According to r²SCAN + SOC, Rb2CdP2S6 (P21/c) has a valence-band spin splitting Δv of 0.00 meV, a valence-band spin-splitting strength αv of 0.00 eV Å, a conduction-band spin splitting of 0.00 meV and a SOC-induced spin-splitting parameter α (conduction band) of 0.00 eV Å.